Computed values

Crystal & Symmetry & Case & Functional & Remark & Result \\
\hline
Sr2Al2O5 & Ima2 & electrons & HSE06+SOC & - & Seebeck coefficient α for a doping density of 1e+18/cm³ at 900 K -542 μV K⁻¹; Seebeck coefficient α for a doping density of 1e+19/cm³ at 900 K -346 μV K⁻¹; Seebeck coefficient α for a doping density of 1e+20/cm³ at 900 K -163 μV K⁻¹ \\
monoclinic ordered CdSnAs$_{1.5}$P$_{0.5}$ & C2 & n-type carriers & HSE06+SOC & - & Seebeck coefficient α for a doping density of 1e+18/cm³ at 900 K -238 μV K⁻¹; Seebeck coefficient α for a doping density of 1e+19/cm³ at 900 K -115 μV K⁻¹ \\
trigonal palladium thiophosphate & P-3m1 & n-type carriers & r²SCAN+SOC & - & Seebeck coefficient α for a doping density of 1e+18/cm³ at 900 K -753 μV K⁻¹; Seebeck coefficient α for a doping density of 1e+19/cm³ at 900 K -555 μV K⁻¹; Seebeck coefficient α for a doping density of 1e+20/cm³ at 900 K -358 μV K⁻¹; Seebeck coefficient α for a doping density of 1e+21/cm³ at 900 K -175 μV K⁻¹ \\
monoclinic silver magnesium gallium telluride AgMgGaTe$_{3}$ & Cm & positive charge carriers (holes) & r²SCAN+SOC & The undoped crystal's own electrons and holes change the coefficient by 10 μV/K or more up to 10¹⁸ per cm³ at 600 K and up to 10¹⁹ at 900 K, and the second set's often at heavier doping and lower temperature too. Those values, of which some even have their sign reversed, hang on the gap, and on giving electrons and holes the same relaxation time. r2SCAN usually makes a gap too narrow. HSE06 gives these bands a gap of 0.97 eV & Seebeck coefficient α for a doping density of 1e+18/cm³ at 900 K -54 μV K⁻¹; Seebeck coefficient α for a doping density of 1e+19/cm³ at 900 K 344 μV K⁻¹; Seebeck coefficient α for a doping density of 1e+20/cm³ at 900 K 247 μV K⁻¹; Seebeck coefficient α for a doping density of 1e+21/cm³ at 900 K 74 μV K⁻¹ \\
cubic Ba$_{2}$ZrGeO$_{6}$ & Fm-3m & positive charge carriers (holes) & r²SCAN+SOC & - & Seebeck coefficient α for a doping density of 1e+18/cm³ at 900 K 850 μV K⁻¹; Seebeck coefficient α for a doping density of 1e+19/cm³ at 900 K 652 μV K⁻¹; Seebeck coefficient α for a doping density of 1e+20/cm³ at 900 K 454 μV K⁻¹; Seebeck coefficient α for a doping density of 1e+21/cm³ at 900 K 256 μV K⁻¹ \\
GaAl2Sb3 & Cc & holes & r²SCAN+SOC & The undoped crystal's own electrons and holes change the coefficient by 10 μV/K or more up to 10¹⁸ per cm³ at 900 K, and the second set's often at heavier doping and lower temperature too. Those values hang on the gap, and on giving electrons and holes the same relaxation time. r2SCAN usually makes a gap too narrow. HSE06 gives these bands a gap of 1.35 eV & Seebeck coefficient α for a doping density of 1e+18/cm³ at 900 K 553 μV K⁻¹; Seebeck coefficient α for a doping density of 1e+19/cm³ at 900 K 385 μV K⁻¹; Seebeck coefficient α for a doping density of 1e+20/cm³ at 900 K 203 μV K⁻¹; Seebeck coefficient α for a doping density of 1e+21/cm³ at 900 K 80 μV K⁻¹ \\
alpha-yttrium disilicate & - & positive charge carriers (holes) & HSE06+SOC & The holes are so heavy that they may hop rather than move in bands, which the calculation assumes & Seebeck coefficient α for a doping density of 1e+18/cm³ at 900 K 794 μV K⁻¹; Seebeck coefficient α for a doping density of 1e+19/cm³ at 900 K 596 μV K⁻¹; Seebeck coefficient α for a doping density of 1e+20/cm³ at 900 K 397 μV K⁻¹; Seebeck coefficient α for a doping density of 1e+21/cm³ at 900 K 199 μV K⁻¹ \\
rhombohedral zinc aluminum selenide Zn$_{3}$Al$_{2}$Se$_{6}$ & R3 & positive charge carriers (holes) & r²SCAN+SOC & - & Seebeck coefficient α for a doping density of 1e+18/cm³ at 900 K 711 μV K⁻¹; Seebeck coefficient α for a doping density of 1e+19/cm³ at 900 K 513 μV K⁻¹; Seebeck coefficient α for a doping density of 1e+20/cm³ at 900 K 318 μV K⁻¹; Seebeck coefficient α for a doping density of 1e+21/cm³ at 900 K 140 μV K⁻¹ \\
tetragonal AgGa$_{3}$As$_{2}$Se$_{2}$ & P-4m2 & n-type carriers & r²SCAN+SOC & The undoped crystal's own electrons and holes change the coefficient by 10 μV/K or more up to 10¹⁸ per cm³ at 900 K, and the second set's often at heavier doping and lower temperature too. Those values hang on the gap, and on giving electrons and holes the same relaxation time. r2SCAN usually makes a gap too narrow. HSE06 gives these bands a gap of 0.87 eV & Seebeck coefficient α for a doping density of 1e+18/cm³ at 900 K -198 μV K⁻¹; Seebeck coefficient α for a doping density of 1e+19/cm³ at 900 K -150 μV K⁻¹ \\
triclinic In$_{2}$O(AsO$_{4}$) & P-1 & positive charge carriers (holes) & r²SCAN+SOC & - & Seebeck coefficient α for a doping density of 1e+18/cm³ at 900 K 800 μV K⁻¹; Seebeck coefficient α for a doping density of 1e+19/cm³ at 900 K 602 μV K⁻¹; Seebeck coefficient α for a doping density of 1e+20/cm³ at 900 K 403 μV K⁻¹; Seebeck coefficient α for a doping density of 1e+21/cm³ at 900 K 204 μV K⁻¹ \\
β-tin tetraborate & - & positive charge carriers (holes) & HSE06+SOC & - & Seebeck coefficient α for a doping density of 1e+18/cm³ at 900 K 732 μV K⁻¹; Seebeck coefficient α for a doping density of 1e+19/cm³ at 900 K 534 μV K⁻¹; Seebeck coefficient α for a doping density of 1e+20/cm³ at 900 K 339 μV K⁻¹; Seebeck coefficient α for a doping density of 1e+21/cm³ at 900 K 167 μV K⁻¹ \\
orthorhombic copper indium titanium sulfide CuInTiS$_{4}$ & Imma & n-type carriers & HSE06+SOC & - & Seebeck coefficient α for a doping density of 1e+18/cm³ at 900 K -98 μV K⁻¹; Seebeck coefficient α for a doping density of 1e+19/cm³ at 900 K -335 μV K⁻¹; Seebeck coefficient α for a doping density of 1e+20/cm³ at 900 K -221 μV K⁻¹; Seebeck coefficient α for a doping density of 1e+21/cm³ at 900 K -86 μV K⁻¹ \\
rhombohedral potassium beryllium phosphide K$_{4}$BeP$_{2}$ & R-3m & positive charge carriers (holes) & r²SCAN+SOC & - & Seebeck coefficient α for a doping density of 1e+18/cm³ at 900 K 825 μV K⁻¹; Seebeck coefficient α for a doping density of 1e+19/cm³ at 900 K 631 μV K⁻¹; Seebeck coefficient α for a doping density of 1e+20/cm³ at 900 K 433 μV K⁻¹; Seebeck coefficient α for a doping density of 1e+21/cm³ at 900 K 231 μV K⁻¹ \\
tetragonal silver mercury indium telluride Ag$_{3}$Hg$_{2}$In$_{3}$Te$_{8}$ & P-4 & n-type carriers & r²SCAN+SOC & The undoped crystal's own electrons and holes change the coefficient by 10 μV/K or more up to 10¹⁸ per cm³ at 600 K and up to 10¹⁹ at 900 K, and the second set's often at heavier doping and lower temperature too. Those values hang on the gap, and on giving electrons and holes the same relaxation time. r2SCAN usually makes a gap too narrow. HSE06 gives these bands a gap of 0.48 eV & Seebeck coefficient α for a doping density of 1e+18/cm³ at 900 K -99 μV K⁻¹; Seebeck coefficient α for a doping density of 1e+19/cm³ at 900 K -126 μV K⁻¹ \\
orthorhombic Ca$_{4}$(CN$_{2}$)N$_{2}$ & Pnma & n-type carriers & HSE06+SOC & - & Seebeck coefficient α for a doping density of 1e+18/cm³ at 900 K -563 μV K⁻¹; Seebeck coefficient α for a doping density of 1e+19/cm³ at 900 K -366 μV K⁻¹; Seebeck coefficient α for a doping density of 1e+20/cm³ at 900 K -180 μV K⁻¹; Seebeck coefficient α for a doping density of 1e+21/cm³ at 900 K -52 μV K⁻¹ \\
monoclinic Bi$_{2}$Te$_{2}$Se & P2$_{1}$/m & positive charge carriers (holes) & r²SCAN+SOC & The undoped crystal's own electrons and holes change the coefficient by 10 μV/K or more up to 10¹⁹ per cm³ at 300 K, up to 10²⁰ at 600 K and up to 10²¹ at 900 K, and the second set's often at heavier doping and lower temperature too. Those values, of which some even have their sign reversed, hang on the gap, and on giving electrons and holes the same relaxation time. r2SCAN usually makes a gap too narrow. HSE06 gives these bands a gap of 0.17 eV & Seebeck coefficient α for a doping density of 1e+18/cm³ at 900 K -129 μV K⁻¹; Seebeck coefficient α for a doping density of 1e+19/cm³ at 900 K -123 μV K⁻¹; Seebeck coefficient α for a doping density of 1e+20/cm³ at 900 K -61 μV K⁻¹; Seebeck coefficient α for a doping density of 1e+21/cm³ at 900 K 113 μV K⁻¹ \\
triclinic C$_{10}$H$_{14}$B$_{2}$CdCl$_{4}$N$_{2}$O$_{4}$ & P-1 & n-type carriers & r²SCAN+SOC & The electrons are so heavy that they may hop rather than move in bands, which the calculation assumes & Seebeck coefficient α for a doping density of 1e+18/cm³ at 900 K -741 μV K⁻¹; Seebeck coefficient α for a doping density of 1e+19/cm³ at 900 K -543 μV K⁻¹; Seebeck coefficient α for a doping density of 1e+20/cm³ at 900 K -344 μV K⁻¹; Seebeck coefficient α for a doping density of 1e+21/cm³ at 900 K -144 μV K⁻¹ \\
rhombohedral Sr$_{6}$YGa(BO$_{3}$)$_{6}$ & R-3 & positive charge carriers (holes) & r²SCAN+SOC & The holes are so heavy that they may hop rather than move in bands, which the calculation assumes & Seebeck coefficient α for a doping density of 1e+18/cm³ at 900 K 875 μV K⁻¹; Seebeck coefficient α for a doping density of 1e+19/cm³ at 900 K 676 μV K⁻¹; Seebeck coefficient α for a doping density of 1e+20/cm³ at 900 K 478 μV K⁻¹; Seebeck coefficient α for a doping density of 1e+21/cm³ at 900 K 278 μV K⁻¹ \\
chalcopyrite lithium gallium telluride & - & positive charge carriers (holes) & HSE06+SOC & - & Seebeck coefficient α for a doping density of 1e+18/cm³ at 900 K 628 μV K⁻¹; Seebeck coefficient α for a doping density of 1e+19/cm³ at 900 K 431 μV K⁻¹; Seebeck coefficient α for a doping density of 1e+20/cm³ at 900 K 249 μV K⁻¹; Seebeck coefficient α for a doping density of 1e+21/cm³ at 900 K 102 μV K⁻¹ \\
monoclinic lithium niobium oxide Li$_{2}$NbO$_{3}$ & C2/m & positive charge carriers (holes) & HSE06+SOC & - & Seebeck coefficient α for a doping density of 1e+18/cm³ at 900 K 772 μV K⁻¹; Seebeck coefficient α for a doping density of 1e+19/cm³ at 900 K 575 μV K⁻¹; Seebeck coefficient α for a doping density of 1e+20/cm³ at 900 K 377 μV K⁻¹; Seebeck coefficient α for a doping density of 1e+21/cm³ at 900 K 188 μV K⁻¹ \\
tetragonal BaCdSbF & P4/nmm & n-type carriers & r²SCAN+SOC & The undoped crystal's own electrons and holes change the coefficient by 10 μV/K or more up to 10¹⁸ per cm³ at 600 K and up to 10¹⁹ at 900 K, and the second set's often at heavier doping and lower temperature too. Those values hang on the gap, and on giving electrons and holes the same relaxation time. r2SCAN usually makes a gap too narrow. HSE06 gives these bands a gap of 0.65 eV & Seebeck coefficient α for a doping density of 1e+18/cm³ at 900 K -146 μV K⁻¹; Seebeck coefficient α for a doping density of 1e+19/cm³ at 900 K -230 μV K⁻¹; Seebeck coefficient α for a doping density of 1e+20/cm³ at 900 K -114 μV K⁻¹ \\
Ni2In-type calcium fluoride & - & n-type carriers & r²SCAN+SOC & - & Seebeck coefficient α for a doping density of 1e+18/cm³ at 900 K -589 μV K⁻¹; Seebeck coefficient α for a doping density of 1e+19/cm³ at 900 K -391 μV K⁻¹; Seebeck coefficient α for a doping density of 1e+20/cm³ at 900 K -202 μV K⁻¹; Seebeck coefficient α for a doping density of 1e+21/cm³ at 900 K -70 μV K⁻¹ \\
triclinic KNaS$_{2}$O$_{7}$ & P-1 & n-type carriers & HSE06+SOC & - & Seebeck coefficient α for a doping density of 1e+18/cm³ at 900 K -563 μV K⁻¹; Seebeck coefficient α for a doping density of 1e+19/cm³ at 900 K -366 μV K⁻¹; Seebeck coefficient α for a doping density of 1e+20/cm³ at 900 K -179 μV K⁻¹ \\
rhombohedral BaCa$_{6}$O(PO$_{4}$)$_{4}$ & R-3m & n-type carriers & HSE06+SOC & - & Seebeck coefficient α for a doping density of 1e+18/cm³ at 900 K -566 μV K⁻¹; Seebeck coefficient α for a doping density of 1e+19/cm³ at 900 K -369 μV K⁻¹; Seebeck coefficient α for a doping density of 1e+20/cm³ at 900 K -182 μV K⁻¹; Seebeck coefficient α for a doping density of 1e+21/cm³ at 900 K -43 μV K⁻¹ \\